Calculated properties

orthorhombic As2 Ca1 Sr1 Zn1 (Cmc21)
functional: PET-OMat-S (machine-learned potential)
volume of the conventional unit cell: 513.1 Å³
number of formula units Z: 4

tetragonal Ba1 Na1 Sb1 (P4/nmm)
functional: PET-OMat-S (machine-learned potential)
volume of the conventional unit cell: 217.1 Å³
number of formula units Z: 2